First-principles data

r2SCAN+rVV10 run on amorphous C38H31Si31 at 2.325 g/cm³ (remark: a learned potential made the glass) finished: vibrational entropy at 300 K = 0.972 k_B per atom, zero point energy E_ZP = 160 meV atom⁻¹
r2SCAN+rVV10 run on amorphous In74Sn26 oxide (remark: a learned potential made the glass) finished: vibrational entropy at 300 K = 2.62 k_B per atom, zero point energy E_ZP = 62.3 meV atom⁻¹
r2SCAN+rVV10 run on a-Ge–Si–As–Te (36 at.% Ge, 17 at.% Si, 16 at.% As and 31 at.% Te) (remark: a learned potential made the glass) finished: vibrational entropy at 300 K = 4.59 k_B per atom, zero point energy E_ZP = 30.3 meV atom⁻¹
r2SCAN+rVV10 run on amorphous Sb27Si19Se54 (remark: a learned potential made the glass) finished: vibrational entropy at 300 K = 4.76 k_B per atom, zero point energy E_ZP = 31.4 meV atom⁻¹
r2SCAN meta-GGA run on Fe–Ta–Nb–P metallic glass (63 at.% Fe, 14 at.% Ta, 8 at.% Nb and 15 at.% P) (remark: a learned potential made the glass) finished: vibrational entropy at 300 K = 3.64 k_B per atom, zero point energy E_ZP = 37.1 meV atom⁻¹
r2SCAN+rVV10 run on a-HfLuSiON (18.6 at.% Hf, 14.5 at.% Lu, 4.1 at.% Si, 54.7 at.% O and 8.2 at.% N) (remark: a learned potential made the glass) finished: vibrational entropy at 300 K = 2.54 k_B per atom, zero point energy E_ZP = 68.0 meV atom⁻¹
r2SCAN meta-GGA run on amorphous Co77B12Fe11 (remark: a learned potential made the glass) finished: vibrational entropy at 300 K = 3.25 k_B per atom, zero point energy E_ZP = 43.5 meV atom⁻¹
r2SCAN+rVV10 run on amorphous zinc germanium magnesium gallium oxide (Ge/(Zn+Ge+Mg+Ga) = 0.3, Mg/(Zn+Ge+Mg+Ga) = 0.09, Ga/(Zn+Ge+Mg+Ga) = 0.07) (remark: a learned potential made the glass) finished: vibrational entropy at 300 K = 2.51 k_B per atom, zero point energy E_ZP = 67.7 meV atom⁻¹
r2SCAN+rVV10 run on amorphous aluminum magnesium oxide (Mg/(Al+Mg) = 0.27) (remark: a learned potential made the glass) finished: vibrational entropy at 300 K = 1.68 k_B per atom, zero point energy E_ZP = 87.3 meV atom⁻¹
r2SCAN+rVV10 run on a-Ge–As–Se (27 at.% Ge, 22 at.% As and 51 at.% Se) (remark: a learned potential made the glass) finished: vibrational entropy at 300 K = 4.73 k_B per atom, zero point energy E_ZP = 28.2 meV atom⁻¹
r2SCAN meta-GGA run on Co–B–P metallic glass (72 at.% Co, 9 at.% B and 19 at.% P) (remark: a learned potential made the glass) finished: vibrational entropy at 300 K = 3.13 k_B per atom, zero point energy E_ZP = 46.2 meV atom⁻¹
r2SCAN+rVV10 run on amorphous silicon boron sodium aluminum oxide (B/(Si+B+Na+Al) = 0.22, Na/(Si+B+Na+Al) = 0.18, Al/(Si+B+Na+Al) = 0.1) (remark: a learned potential made the glass) finished: vibrational entropy at 300 K = 1.86 k_B per atom, zero point energy E_ZP = 103 meV atom⁻¹